When RhAu5Zn8 in I-4 is calculated with r²SCAN, the unscreened Drude plasma frequency ħω_p is 6.16 eV, the lowest principal unscreened plasma frequency is 5.99 eV, the lowest bulk plasmon energy is 11.88 eV, the Q_LSP (−ε′/ε″) at 633 nm is 1.0, the solar absorptance of an opaque sample is 22 % and the visible transmittance T_vis at a film thickness of 10 nm is 21 %. We ran r2SCAN+rVV10 on Na2ZnPo2 in Ibam and found that its EFG tensor eigenvalue Vzz for Na is -0.39 ×10²¹ V/m², its EFG asymmetry parameter η at the Na site is 0.64, its Na quadrupolar coupling constant CQ (absolute value) is 0.971 MHz, its highest nuclear quadrupole resonance frequency of sodium is 0.518 MHz, its EFG tensor eigenvalue Vzz for Zn is 0.69 ×10²¹ V/m² and its EFG asymmetry parameter η at the Zn site is 0.52. We ran r²SCAN on a random alloy of SrZr0.375Sn0.625O3 in I4/mcm (remark: The cell didn't keep the structure that is given, since the atoms of one kind of site moved 0.33 Å together, so its values are those of a distorted form) and found that its E_mix is -12.3 meV atom⁻¹, its regular-solution interaction parameter is -0.261 eV per shared site, its ρ_calc is 6.00 g/cc and its volume expansion relative to Vegard's rule is 0.2 %. We ran r2SCAN + spin-orbit coupling on SrCaZnN2 in I4mm (remark: The undoped crystal's own electrons and holes change the coefficient by 10 μV/K or more up to 10¹⁸ per cm³ at 900 K, and the second set's often at heavier doping and lower temperature too. Those values hang on the gap, and on giving electrons and holes the same relaxation time. r2SCAN usually makes a gap too narrow. HSE06 gives these bands a gap of 1.68 eV) and found that its undoped Seebeck coefficient α at 600 K (scattering rate ∝ DOS) is -125 μV K⁻¹ and its undoped Seebeck coefficient α at 900 K (scattering rate ∝ DOS) is 76 μV K⁻¹. We ran r²SCAN on Hf4Ni7Ge6 in Im-3m and found that its distance between the nearest nickel and germanium atoms is 2.44 angstrom and its distance between the nearest hafnium and nickel atoms is 2.78 angstrom. We ran r²SCAN on TlHPO3 in P21/c and found that its distance between the nearest hydrogen and oxygen atoms is 1.02 angstrom, its distance between the nearest phosphorus and oxygen atoms is 1.51 angstrom and its distance between the nearest thallium and oxygen atoms is 2.76 angstrom. When IrN2 in P21/c is calculated with r²SCAN, the CBM shift per unit temperature at room temperature excluding lattice expansion is -0.11 meV/K, the CBM ZPR (fixed lattice) is -23 meV and the CBM renormalization at room temperature without thermal expansion is -46 meV. When NaLiMgO2 in P3m1 is calculated with r2SCAN shifted to the HSE06 gap, the static index of refraction (electronic only) is 1.62, the high-frequency relative permittivity is 2.62, the index of refraction n for 589 nm light is 1.64, the static electronic birefringence is 0.045, the double refraction for 589 nm light is 0.050 and the Abbe number (νd) is 40. When Fe3Ni8 in C2/m is calculated with r²SCAN, the ρ_calc is 8.85 g/cc, the signed distance to the hull of all other phases (positive above) is 33 meV atom⁻¹, the cohesive energy is 4.75 eV atom⁻¹ and the DOS at EF is 0.81 per eV per atom. When the AlAs1−xPx (x = 0.875)/InxGa1−xAs (x = 0.1875) interface, (001) orientation, at the in-plane lattice constant of GaAs is calculated with HSE06 + spin-orbit coupling, the CBO (In0.1875Ga0.8125As − AlAs0.125P0.875) is 0.107 eV, the VBO (AlAs0.125P0.875 − In0.1875Ga0.8125As) is -0.937 eV, the computed band gap Eg of AlAs0.125P0.875 is 1.864 eV and the computed band gap Eg of In0.1875Ga0.8125As is 1.035 eV. We ran r²SCAN on BaZnO2 (barium zincate) in P3_121 and found that its EFG tensor eigenvalue Vzz for Ba is -4.48 ×10²¹ V/m², its EFG asymmetry parameter η at the Ba site is 0.51, its Ba quadrupolar coupling constant CQ (absolute value) is 25.6 MHz, its highest nuclear quadrupole resonance frequency of barium is 13.3 MHz, its EFG tensor eigenvalue Vzz for Zn is -6.32 ×10²¹ V/m² and its EFG asymmetry parameter η at the Zn site is 0.34. We ran r²SCAN on BaTi2O5 (barium dititanate) in C2 and found that its Ps is 14.2 μC cm⁻², its upper bound on the polarization switching barrier is 2.6 meV atom⁻¹, its upper bound to the double-well depth of the polar distortion is 2.6 meV atom⁻¹, its upper bound on the ideal switching field is 3.6 MV/cm and its E_nonpolar − E_polar is 2.6 meV atom⁻¹. We ran PBEsol on Hf3HgB4Bi in P3m1 and found that its ρ_calc is 12.76 g/cc, its signed distance to the hull of all other phases (positive above) is 67 meV atom⁻¹ and its DOS at EF is 0.48 per eV per atom. When TlHgPuBr6 in P-31c is calculated with r2SCAN+U, the mean Bader atomic volume of thallium is 34.6 Å³, the mean Bader atomic volume of mercury is 21.4 Å³, the mean Bader atomic volume of plutonium is 21.7 Å³ and the mean Bader atomic volume of bromine is 41.2 Å³. When AuGa2Cl8 in C2/m is calculated with r2SCAN+rVV10, the distance between the nearest gallium and chlorine atoms is 2.12 angstrom and the distance between the nearest gold and chlorine atoms is 2.45 angstrom. When NiAs-type barium monoxide in P6_3/mmc (ε_biax = -1% in the (11-20) plane) is calculated with rigid-ion Morse (force field), the average volume per atom is 20.7 Å³/atom. When a neutral native antimony interstitial in Ba2MgSbO6 in Fm-3m (relative to the pure elements, supercell of 30 atoms) is calculated with PBEsol, the defect formation enthalpy ΔHf is 0.30 eV. We ran r2SCAN+D3(BJ)-ATM on CCl2F3I in Cmce (+1.2% uniaxial strain parallel to [001]) and found that its average volume per atom is 21.3 Å³/atom. We ran r²SCAN on NiPtCu6 in P4/mmm and found that its modulus of rigidity is 57.2 GPa, its elastic modulus is 156 GPa, its Poisson's ratio σ is 0.36, its ρ_calc is 11.1 g/cc, its bulk modulus (K) is 184 GPa and its universal anisotropy index (5G_V/GR + KV/KR − 6) is 1.7. We ran PBEsol on Ba2SrCaS4 in P2/m (+2.25% uniaxial strain parallel to [100]) and found that its strain energy is 2.828 meV atom⁻¹ and its uniaxial stress σ (positive in tension) is 1.451 GPa. We ran LDA on CSi3 in P-6m2 (ε_biax = +2.25% in the (0001) plane) and found that its computed energy band gap is 0.00 eV. We ran r2SCAN shifted to the HSE06 gap on Ra2CuHgO4 in P4/mmm and found that its no(589 nm) is 2.51 and its nc(589 nm) is 2.23. We ran r2SCAN+D3(BJ) on a nanosheet of NbCoTe2 in P3m1 (3-layer) and found that its energy of cleavage is 0.55 J m-2. When IrZn3 in P63/mmc is calculated with r²SCAN, the Zn–Zn nearest-neighbor distance is 2.65 angstrom and the distance between the nearest iridium and zinc atoms is 2.66 angstrom.